First-principles data

1. Sc2GaAlN4 (I-4, #82): MACE-MPA-0 (machine-learned potential) (remark: without LO-TO splitting) highest Γ-point phonon frequency 612 1/cm
2. BeLi2Br4 (I-42m, #121): GGA-PBEsol (remark: without LO-TO splitting) highest Γ-point phonon frequency 491 1/cm